DFT results

Compound, Space group, Functional, Spin magnetisation [T], experiment
MnNi3, I4/mmm, r2SCAN+SOC, 1.47, "MnNi3 (L1_2, Pm-3m): saturation magnetisation = 1 T"